When Cd3Hg3S4Se2 (space group P1) ((1+1) SL) is calculated with Stillinger-Weber (force field), the bulk modulus is 60 GPa.
We ran r2SCAN+rVV10 on Ga3LaRu (space group Pm-3m) and found that its bulk modulus is 111 GPa.